Calculated properties

Calculations on zinc tin antimonide [I-42d] with DFT-r2SCAN yield a unit cell volume (16 atoms) of 505.1 Å³ and a volume per atom of 31.57 Å³.

Calculations on Pd3Pt3GeSb2 [P-62m] with DFT (LDA) yield a unit cell volume (9 atoms) of 147.0 Å³.

Calculations on CaCu2La2O6 [I4/mmm] with DFT-PBEsol yield a unit cell volume of 275.5 Å³ and a number of atoms in the cell of 22.

Calculations on L12 Pt3Zr with DFT-r2SCAN yield a unit cell volume (4 atoms) of 65.18 Å³ and a volume per atom of 16.29 Å³.

With DFT-r2SCAN, we obtain for Al3FeO6 [Cm] a unit cell volume (Z = 2) of 197.4 Å³ and a volume per atom of 9.870 Å³.

Calculations on AgIn2Ni [P2/m] with DFT-PBEsol yield a unit cell volume (Z = 3) of 231.1 Å³.

With DFT-HSE06, we obtain for AlNi2Ti [Fm-3m] a unit cell volume (16 atoms) of 199.7 Å³ and a volume per atom of 12.48 Å³.

Calculations on thallium bismuth sulfide [R-3m] with vdW-DF3-opt2 yield a unit cell volume (hexagonal axes, 12 atoms) of 322.7 Å³.

Calculations on GaGePt6 [I-42m] with DFT-HSE06 yield a unit cell volume (Z = 2) of 239.9 Å³.

With r2SCAN+rVV10, we obtain for CrLaS4Sr [I4mm] a unit cell volume (Z = 2) of 310.7 Å³.

With DFT-PBEsol, we obtain for rock-salt CaTe [Fm-3m] a unit cell volume of 249.7 Å³ and a number of formula units Z of 4.

Calculations on AgMgScTe3 [Cm] with PET-OMat-S (machine-learned potential) yield a unit cell volume (12 atoms) of 415.9 Å³.